First-principles data

## Tl2CuNiCl6 (P-3m1)
WC results
remark: another spin order may be lower
total magnetic moment per formula unit: 1.00 μB

## orthorhombic GeWO5 (P212121, no. 19)
r2SCAN+rVV10 results
net moment: 0.00 μB/formula unit

## monoclinic ZnSc3InGa4TiO15 (C2/m, no. 12)
r2SCAN results
magnetic moment: 0.00 μB/formula unit

## rhombohedral Hf3TiN4 (R-3m, no. 166)
r2SCAN results
total spin moment: 0.00 μB per formula unit

## orthorhombic UFeB4 (Cmmm, no. 65)
r2SCAN results
net moment per formula unit: 0.00 μB

## orthorhombic SbSCl (Pmc21, no. 26)
r2SCAN+D4 results
magnetic moment: 0.00 μB per formula unit

## tetragonal Be2SeI2 (I-4m2, no. 119)
vdW-DF-cx results
magnetic moment: 0.00 μB/formula unit

## orthorhombic TaW2ReSe8 (Pmm2, no. 25)
LDA results
total magnetic moment per formula unit: 0.00 μB

## monoclinic Zn7(CN2)6(OH)F (Cm, no. 8)
r2SCAN+rVV10 results
net moment per formula unit: 0.00 μB

## orthorhombic Re5CoAl3 (Fmm2, no. 42)
r2SCAN results
magnetic moment: 0.00 μB per formula unit

## cubic VFeIrAl (F-43m, no. 216)
r2SCAN results
net moment: 0.00 μB/formula unit

## K2Y2Se3 (R-3m)
r2SCAN+rVV10 results
total magnetic moment: 0.00 μB per formula unit

## LaFe2Si (C2/m)
HSE06 results
remark: another spin order may be lower
net magnetic moment: 4.57 μB/formula unit

## orthorhombic Co2Cu5Al (Pmm2, no. 25)
PBEsol results
remark: another spin order may be lower
net moment: 1.90 μB/formula unit

## cubic CaSnF6 (Fm-3m, no. 225)
r2SCAN results
total spin moment per formula unit: 0.00 μB

## orthorhombic Ga3AlN4 (Cmc21, no. 36)
HSE06 results
net moment per formula unit: 0.00 μB